Computed values

At the r2SCAN+rVV10 level, ferroelectric ammonium sulfate shows a CBM effective mass of 0.52 m₀.

At the r2SCAN meta-GGA level, Ba₃Fe₂O₅Te in P4/mmm shows a CBM effective mass of 18.00 m₀.

According to r2SCAN+U, BaNiIrO₆ in P312 has a CBM effective mass of 14.00 m₀.

According to GGA-PBEsol, CuCNSe in R3m has a CBM effective mass of 0.48 m₀.

According to GGA-PBEsol, Mg₂AsSbO₆ in R-3 has a CBM effective mass of 0.44 m₀.

At the PBEsol+D3(BJ) level, Ca₂CdO₃ in P-3m1 shows a CBM effective mass of 0.38 m₀.

According to GGA-PBEsol, K₂AsPH₂ in P1 has a CBM effective mass of 0.46 m₀.

According to r2SCAN+rVV10, BaGdCuTe₃ in Cmcm has a CBM effective mass of 0.54 m₀.